Computed values

compound, space group, case, functional, remark, result, observed
CuTi(PO4)2, P21/m, "(011) surface, ending in half a plane of O over Cu, half a plane of O and P", r²SCAN, -, surface energy σ 0.63 J/m^2, -
NbBr₄ (niobium(IV) bromide), C2/m, negative charge carriers (e⁻), r²SCAN + SOC, "The undoped crystal's own electrons and holes change the coefficient by 10 μV/K or more up to 10¹⁸ per cm³ at 900 K, and the second set's often at heavier doping and lower temperature too. Those values hang on the gap, and on giving electrons and holes the same relaxation time. r2SCAN usually makes a gap too narrow. HSE06 gives these bands a gap of 1.75 eV", absolute Seebeck coefficient S(T = 300 K) at doping level N = 1e+18 cm⁻³ -592 uV/K; absolute Seebeck coefficient S(T = 300 K) at doping level N = 1e+19 cm⁻³ -394 uV/K; absolute Seebeck coefficient S(T = 300 K) at doping level N = 1e+20 cm⁻³ -206 uV/K; absolute Seebeck coefficient S(T = 300 K) at doping level N = 1e+21 cm⁻³ -68 uV/K, -
InAgCu₆Ni₄Sn₄, C2/m, -, GGA-PBEsol, -, mean density of states in a window of roughly ±0.4 eV centred on E_F 0.349 states/eV per atom, -
amorphous ZrO2, -, Cu on Zr's site, HSE, this method missed its lab check; a learned potential made the glass, "standard deviation over sites of the vertical charge transition level above the VBM, charge 0 to -1 1.01 eV; standard deviation over sites of the vertical charge transition level above the VBM, charge -1 to -2 0.35 eV; standard deviation over sites of the vertical charge transition level above the VBM, charge -2 to -1 0.23 eV; standard deviation over sites of the vertical charge transition level above the VBM, charge -2 to -3 0.21 eV; standard deviation over sites of the vertical charge transition level above the VBM, charge -3 to -2 0.26 eV", -
Tl₄Er₃ScS₈, R3̄m, -, r²SCAN+rVV10, -, principal EFG component V_zz at the Sc site 0.27 ×10²¹ V/m²; Sc quadrupolar asymmetry parameter η_Q 0.00; absolute value of eQV_zz/h at the scandium nucleus 1.45 MHz; highest zero-field quadrupole resonance frequency of the Sc nuclei 0.311 MHz, -
Dy₆TeO₁₂, R3̄, -, HSE, 4f levels left out, calculated band gap 4.59 eV, -
Cs₂KRuCl₆, Fm3̄m, -, r²SCAN+rVV10, -, average electron effective mass 7.30 m0, -
Ag₃AuCd₂O₈, P1̄, -2.4% biaxial strain parallel to (010), GGA-PBEsol, doubtful, average electron effective mass 1.16 m0, -
Y₃Zn₁₁, Immm, -, r²SCAN, -, bulk modulus B_0 85 GPa, -
Mg₂Ti₂Ir₂InAl, P4̄m2, -0.5% biaxial strain parallel to (001), LAK, doubtful, average electron effective mass 8.79 m0, -
KLaTe2, R-3m, "temperature: 300, mass of: K, mass: 85.5", "Boltzmann equation in r²SCAN, with K's mass set to 85.5", -, "κ_l,avg (300 K, BTE, r2SCAN, mass of one element modified) 2.16 W m⁻¹ K⁻¹; lattice thermal conductivity along the most conductive direction at room temperature (BTE, r2SCAN, atomic mass of one element changed) 2.58 W m⁻¹ K⁻¹; lowest directional κ_L at room temperature (r2SCAN, phonon BTE, mass of one element altered) 1.32 W m⁻¹ K⁻¹; lattice thermal conductivity anisotropy κ_max/κ_min at room temperature with one element's mass changed (BTE, r2SCAN) 1.95; r2SCAN BTE isotope-pure κ_ph at room temperature, averaged over directions, with one element assigned a different mass 2.18 W m⁻¹ K⁻¹; mean phonon Γ/ω at room temperature (r2SCAN BTE, atomic mass of one species altered) 1.64 %", -
SrMgP₃O₂N₅, P2₁/c, "O(N) defect, Wyck. 4e, frac. coords [0.32, 0.02, 0.7]", r²SCAN with HSE06 band edges, -, emission linewidth at room temperature for hole capture by the -1 charge state 0.77 eV, -
"Rb₂Se(110) (Fm3̄m)/BaSnO₃(110) (Pm3̄m) interface, fit 2", -, -, r²SCAN+rVV10, -, work of interfacial separation 0.943 J/m^2; shortest interatomic distance across the interface 2.77 Å; dipole-induced potential shift at the interface -2.04 eV, -
LaMg₃Ir₂, C2/m, -, r²SCAN, -, unscreened Drude plasma energy 2.89 eV; minimum Drude plasma frequency over polarization directions 2.47 eV; lowest plasmon frequency 11.61 eV; quasi-static Q_LSPR (−ε_1/ε_2) at 633 nm 0.13; solar absorptivity of the opaque material 40 %; VLT (10 nm film) 23 %, -
Cu₂FeF₆, P2₁/c, at T = 300 K, r²SCAN+U, -, median mean free path of heat carriers 14 nm; median group velocity of heat-carrying phonons 2.2 km s⁻¹; median lifetime of the phonons responsible for heat conduction 5.3 ps, -
orthorhombic lithium magnesium nitride, -, -, r²SCAN+rVV10, -, crystal density 2.44 g/cm3; E_compound − E_competing phases -63 meV/atom; cohesive energy 3.55 eV per atom, LiMgN (antifluorite type): density = 2.41 g/cm³